Calculated properties

Within DFT-PBEsol, LaPt2Si2 (space group P4/nmm) is found to have a volume of the unit cell of 179.0 Å³, a number of formula units Z of 2 and a volume per atom of 17.90 Å³.

Within vdW-DF2, Rb2HgSe (space group Fm-3m) is found to have a conventional cell volume of 603.1 Å³, a number of atoms in the cell of 16 and a volume per atom of 37.69 Å³.

Ag2CuClBr2 (space group P3m1) was studied in DFT-PBE, where its conventional cell volume (Z = 1) equals 132.7 Å³ and its volume per atom equals 22.11 Å³.

Within DFT-r2SCAN, PbSn3 (space group P-4m2) is found to have a volume of the conventional unit cell (4 atoms) of 148.0 Å³.

Within DFT-r2SCAN, gallium metaphosphate (space group Cc) is found to have a unit-cell volume (Z = 4) of 624.5 Å³.

TiPt4S3Se7 (space group P3m1) was studied in GFN1-xTB (tight binding) (remark: doubtful: it relaxed to a cell whose proportions differ from the given one's by over 8%), where its cell volume V equals 263.7 Å³ and its number of formula units Z equals 1.

Within MACE-MPA-0 (machine-learned potential), NiNbO4 (space group I41md) is found to have a conventional cell volume of 268.2 Å³ and a number of atoms in the cell of 24.

Within DFT-PBEsol, LaTeSe2O (space group P4/nmm) is found to have a unit cell volume of 230.9 Å³ and a number of formula units Z of 2.

ordered Bi2Te2.5S0.5 (space group R-3m) was studied in r2SCAN+rVV10, where its cell volume V (hexagonal axes, 30 atoms) equals 1003 Å³.

antiperovskite Cr3GaN (space group Pm-3m) was studied in DFT-PBEsol, where its unit cell volume equals 53.80 Å³ and its number of atoms in the cell equals 5.

Within LAK, delta-cesium tin triiodide is found to have a unit cell volume of 936.2 Å³, a number of atoms in the cell of 20 and a volume per atom of 46.81 Å³.

Within DFT (LDA), Ti5TaSiC3 (space group P3m1) is found to have a conventional cell volume of 128.3 Å³ and a number of formula units Z of 1.